DFT results

rhombohedral Al2Br8InTl (space group R-3) by r2SCAN + SOC → r2SCAN band gap with spin-orbit coupling 3.45 eV
ZrTa4S8 (space group P63/mmc) by r2SCAN → intensity reflection coefficient at 450 nm 33 %, intensity reflection coefficient at 550 nm 36 %, intensity reflection coefficient at 633 nm 37 %, intensity reflection coefficient at 650 nm 38 %